* TiV2Cr2 (Cmcm): r2SCAN Ti 3d electron count per atom (filled states) 2.9, Ti 3d-band center vs. EF (occupied states) -1.65 eV, V 3d electron count per atom (filled states) 3.9, V 3d-band center vs. EF (occupied states) -1.42 eV, Cr 3d electron count per atom (filled states) 5.2, Cr 3d-band center vs. EF (occupied states) -1.62 eV
* LaAuGe (P-6m2): r2SCAN interband part of Im ε(ω) at a photon energy of 3 eV 10, interband part of Im ε(ω) at a photon energy of 5 eV 9.6
* Sr5Ga2Sn (Fmmm), point defect Vac_{Ga}^0, 32-atom cell: r2SCAN avg. 1NN radial relaxation around the defect (+ outward, − inward) -0.017 Å, greatest distance moved by any host atom 0.146 Å
* Y5MgAl3 (P63/mcm): r2SCAN abs(CQ) for Al 4.28 MHz, frequency of the uppermost Al NQR line 1.25 MHz
* OsBr5 (P-1): HSE06 calculated minimum direct energy gap 1.35 eV
* ordered Mg0.5Hg0.5SiAs2 (I-4), hole transport: r²SCAN + spin-orbit coupling (remark: The undoped crystal's own electrons and holes change the coefficient by 10 μV/K or more up to 10¹⁸ per cm³ at 900 K, and the second set's often at heavier doping and lower temperature too. Those values hang on the gap, and on giving electrons and holes the same relaxation time. r2SCAN usually makes a gap too narrow. HSE06 gives these bands a gap of 1.46 eV) S at carrier concentration 1e+18 cm⁻³ and T = 300 K 449 μV K⁻¹, S at carrier concentration 1e+19 cm⁻³ and T = 300 K 272 μV K⁻¹, S at carrier concentration 1e+20 cm⁻³ and T = 300 K 156 μV K⁻¹, S at carrier concentration 1e+21 cm⁻³ and T = 300 K 80 μV K⁻¹
* Ni3InAs (Pbcm): r2SCAN Ni–As nearest-neighbor distance 2.34 Å, Ni–In nearest-neighbor distance 2.63 Å
* SrRhCoSi2 (I-4m2), (100) surface, 8.0 Å film: LDA (VWN) (remark: doubtful: it includes the strain energy of another functional's geometry) surface energy γ 1.65 J m-2
* Sc3RhC4 (Immm): r2SCAN main component Vzz of the EFG tensor at Rh 4.70 ×10²¹ V/m², EFG asymmetry parameter η at the Rh site 0.37, main component Vzz of the EFG tensor at C 1.65 ×10²¹ V/m², EFG asymmetry parameter η at the C site 0.94
* SrCaS2 (P4/nmm): r²SCAN+rVV10 √⟨u_c²⟩ of Sr at 298 K 0.090 Å, 298 K rms displacement ⟨u_⊥c²⟩^(1/2) of strontium atoms 0.083 Å, √⟨u_c²⟩ of Ca at 298 K 0.087 Å, 298 K rms displacement ⟨u_⊥c²⟩^(1/2) of calcium atoms 0.099 Å, √⟨u_c²⟩ of S at 298 K 0.089 Å, 298 K rms displacement ⟨u_⊥c²⟩^(1/2) of sulfur atoms 0.091 Å
* Cr2CoIr9 (P4/mmm): r2SCAN avg. Bader charge (Cr) 1.15 e, avg. Bader charge (Co) 0.60 e, avg. Bader charge (Ir) -0.32 e
* Ag5SbS4Br2 (Amm2): r2SCAN electron effective mass 0.25 m_0
* Ca2Sb (I4/mmm), (103) surface, terminated by Ca over Ca and Sb: r²SCAN+rVV10 work function φ 2.77 eV
* NbWRu2Ni4Si10 (C2): PBEsol atomic volume 14.2 A^3/atom
* MoNi7 (P-6m2): EAM (force field) C44 42.07 GPa, Hill-averaged Poisson ratio 0.368, longitudinal wave velocity of the polycrystalline aggregate 4.791 km s⁻¹, speed of sound (shear waves, polycrystal) 2.188 km s⁻¹, θD from the mean sound velocity 325.2 K
* BaCa2Ga (P4/mmm): r2SCAN formation energy -0.22 eV/atom
* silver bismuth selenide (AgBiSe2) (R-3m): r²SCAN+rVV10 calculated minimum vertical band gap in the presence of SOC 1.29 eV
* Zr4VCN4 (I4mm), (110) surface, 6.8 Å film: r2SCAN total magnetic moment per atom 0.14 μ_B/atom
* Zr5Ru4Rh (P4/mmm): r2SCAN Zr 4d PDOS at EF (states/eV/Zr atom) 0.33, Ru 4d PDOS at EF (states/eV/Ru atom) 0.27, Rh 4d PDOS at EF (states/eV/Rh atom) 0.49
* AgC4PN4F2 (Pbcm): r2SCAN electron effective mass along c 6.0 m_0, me* along b 14 m_0, electron m* (∥ a) 34 m_0
* β-aluminum titanate (Cmcm), point defect Si_{Al}, in the growth that favours it most: r²SCAN with HSE06 band edges (remark: further charges may be stable) E_f(q = +1, EF = E_VBM) -2.89 eV, E_f(q = 0, EF = E_VBM) 0.87 eV
* La2PdGa7 (P4mm): r2SCAN bulk modulus 82 GPa
* CaSbAsO6 (P312): vdW-DF (remark: doubtful) hole effective mass (harmonic mean over directions) 3.735 m_0
* DyMg3 (Fm-3m): r2SCAN mean Bader basin volume V_Bader of Dy 27.6 Å3, mean Bader basin volume V_Bader of Mg 23.1 Å3